| compound | symmetry | case | observed | theory | electronic heat capacity coefficient γ [mJ/(mol K²)] |
|---|---|---|---|---|---|
| CoWAs2 | P63/mmc | - | - | PBEsol+DMFT | 6.448 |
| TaMoN2 | P-3m1 | (11-20) surface, 4.3 Å film | - | PBEsol+DMFT | 7.488 |
| SrTiH4 | R-3m | - | - | PBEsol+DMFT | 7.740 |
| Pd9NiAg2 | P4/mmm | - | - | PBEsol+DMFT | 37.45 |
| epsilon-Fe3N | - | - | - | PBEsol+DMFT | 69.92 |
| HfPdAgSn | F-43m | keeping the HfPdAgAl lattice | - | PBEsol+DMFT | 2.828 |
| LaPrFe2Ge6 | Pmn21 | 2:2 superlattice | - | PBEsol+DMFT | 12.99 |
| Mg6Rh2Pt | P-3m1 | (0001) in-plane biaxial strain of +1% | - | PBEsol+DMFT | 5.922 |
| Y6IrRhO14 | C2 | - | - | PBEsol+DMFT | 38.26 |
| TiAu3 | Pm-3m | - | - | PBEsol+DMFT | 38.736 |
| Ni2STe | P-4m2 | keeping the Cu2STe lattice | - | PBEsol+DMFT | 18.000 |
| La3IrNi2Pb3 | P-62m | (0001) in-plane biaxial strain of -2.25% | - | PBEsol+DMFT | 12.258 |
| Cr3W5 | Im-3m | - | - | PBEsol+DMFT | 13.880 |
| Ti2CS | R3m | keeping the Hf2CS lattice | unstrained Ti2CS (MAX phase, P63/mmc): Sommerfeld coefficient = 3.8 mJ/(mol K²) (low-temperature heat capacity) | PBEsol+DMFT | 1.964 |
| VCrIr6 | P4/mmm | - | - | PBEsol+DMFT | 34.608 |
| CrCo2Ni9 | P4/mmm | - | - | PBEsol+DMFT | 241.6 |